Simulation summary

With HSE06, we obtain for o-Zr₃N₄ a unit-cell volume (Z = 4) of 343.4 Å³ and a volume per atom of 12.26 Å³.

With r2SCAN, we obtain for In4GaP5 [R-3m] a unit-cell volume (hexagonal axes, 30 atoms) of 597.9 Å³.

With r2SCAN, we obtain for tetragonal Pd₂Mg₅Ca₂Na [P4/mbm, #127] a unit-cell volume of 478.0 Å³ and a number of atoms in the cell of 20.

With PET-OMAD-S (machine-learned potential), we obtain for Zn4SSe2Te [C2/m] a unit-cell volume (16 atoms) of 303.4 Å³.